Computed values

SrS2 (I4/mcm), at 300 K | r2SCAN | median free path of the heat carriers 22 nm | median heat-carrier speed 3.0 km/s | median heat-carrier lifetime 7.1 ps
ScTaO4 (scandium orthotantalate) (P21/c), T = 300 K | r2SCAN | median free path of the heat carriers 18 nm | median heat-carrier speed 3.3 km/s | median heat-carrier lifetime 5.5 ps
K3GeSe3 (C2/m), at 300 K | r2SCAN+rVV10 | median free path of the heat carriers 7.0 nm | median heat-carrier speed 1.7 km/s | median heat-carrier lifetime 3.7 ps
CuCo2O4 (Imma), at 600 K | r2SCAN+U | median free path of the heat carriers 65 nm | median heat-carrier speed 3.8 km/s | median heat-carrier lifetime 16 ps
O3-type sodium thiochromite, T = 600 K | r2SCAN | median free path of the heat carriers 8.4 nm | median heat-carrier speed 3.2 km/s | median heat-carrier lifetime 2.4 ps
ordered GaSb0.75As0.25 (I-42m), T = 600 K | r2SCAN+rVV10 | median free path of the heat carriers 110 nm | median heat-carrier speed 2.3 km/s | median heat-carrier lifetime 48 ps
GeMgSr (P4/nmm), T = 600 K | r2SCAN | median free path of the heat carriers 9.1 nm | median heat-carrier speed 2.3 km/s | median heat-carrier lifetime 4.0 ps
PtSiSb (Pbca), at 300 K | r2SCAN | median free path of the heat carriers 120 nm | median heat-carrier speed 2.4 km/s | median heat-carrier lifetime 49 ps